Simulation summary

Q: What does r2SCAN+rVV10 give for PtCo2Rh (#119) (remark: another spin order may be lower)?
A: The magnetic moment per formula unit is 5.28 μB.

Task: estimate the rMS-RPBEl result for Co3Ir (#221).
Answer: magnetic moment per formula unit 6.21 μB

Q: What does r²SCAN give for CsNp2O7 (P4mm)?
A: The magnetic moment per formula unit is 0.00 μB.

Task: estimate the GGA-PBEsol result for Ni2CuTi (#160) (remark: another spin order may be lower).
Answer: magnetic moment per formula unit 0.54 μB

Q: What does HSE give for MoPbF6 (#149) (remark: another spin order may be lower)?
A: The magnetic moment per formula unit is 2.0 μB.

Task: estimate the SCAN result for B2 PdMn.
Answer: magnetic moment per formula unit 0.00 μB

Task: estimate the WC result for CoMnSb (I-4m2) (remark: not the ground state).
Answer: magnetic moment per formula unit 0.00 μB

Task: estimate the r²SCAN result for YSmGe2 (#31) (remark: 4f moments left out).
Answer: magnetic moment per formula unit 0.00 μB

Q: What does HSE give for CuHgS2 (I-42d)?
A: The magnetic moment per formula unit is 0.6 μB.

Q: What does r²SCAN give for Rh3CuCo4Hf8 (#139) (remark: another spin order may be lower)?
A: The magnetic moment per formula unit is 4.93 μB.

Task: estimate the r²SCAN result for NiCo2 (#8) (remark: another spin order may be lower).
Answer: magnetic moment per formula unit 4.33 μB

Q: What does TASK give for CrLiS2 (#164) (remark: not the ground state)?
A: The magnetic moment per formula unit is 3.0 μB.

Task: estimate the r2SCAN+rVV10 result for Ti2Ni4P3 (P21/m).
Answer: magnetic moment per formula unit 0.00 μB

Task: estimate the r²SCAN result for Pb3O2Br2 (Pnma).
Answer: magnetic moment per formula unit 0.00 μB

Task: estimate the HSE result for Zn3CdO4 (#156).
Answer: magnetic moment per formula unit 0.00 μB

Task: estimate the PBE+U result for Zn2CrMn2O8 (Pmn21) (remark: another spin order may be lower).
Answer: magnetic moment per formula unit 8.00 μB

Q: What does HSE give for CoFeTiSi (#216) (remark: doubtful; other calculations of this phase find no net moment)?
A: The magnetic moment per formula unit is 1.0 μB.

Q: What does r²SCAN give for HfSi2O6 (Ibam)?
A: The magnetic moment per formula unit is 0.00 μB.

Task: estimate the GGA-PBEsol result for VSb4 (C2/c) (remark: another spin order may be lower).
Answer: magnetic moment per formula unit 0.69 μB

Q: What does r2SCAN+rVV10 give for Sn6AgAs2P (#166)?
A: The magnetic moment per formula unit is 0.00 μB.

Q: What does r²SCAN give for YBi3O6 (R-3)?
A: The magnetic moment per formula unit is 0.00 μB.

Q: What does GGA-PBEsol give for SnCdSe2 (#62)?
A: The magnetic moment per formula unit is 0.00 μB.

Task: estimate the r2SCAN+U result for V4NaO9 (#7) (remark: the magnetic order is undecided).
Answer: magnetic moment per formula unit 1.00 μB

Q: What does r2SCAN+rVV10 give for KC9 (#12)?
A: The magnetic moment per formula unit is 0.00 μB.

Task: estimate the r2SCAN+rVV10 result for PtSrBaNa (#156).
Answer: magnetic moment per formula unit 0.00 μB

Task: estimate the r2SCAN+rVV10 result for BeCuRb2Cl6 (#11).
Answer: magnetic moment per formula unit 0.00 μB

Q: What does WC give for Sr2CaRuO6 (Fm-3m) (remark: not the ground state)?
A: The magnetic moment per formula unit is 1.89 μB.

Q: What does r2SCAN+U give for FeAgRbF6 (#66)?
A: The magnetic moment per formula unit is 0.00 μB.

Q: What does GGA-PBEsol give for TiLi4H4 (#87) (remark: another spin order may be lower)?
A: The magnetic moment per formula unit is 2.48 μB.

Task: estimate the r²SCAN result for CuNa2KO2 (#107).
Answer: magnetic moment per formula unit 0.00 μB

Q: What does r2SCAN+rVV10 give for TiPb2O6 (#60)?
A: The magnetic moment per formula unit is 0.00 μB.

Q: What does r2SCAN+rVV10 give for AlRe (#129)?
A: The magnetic moment per formula unit is 0.00 μB.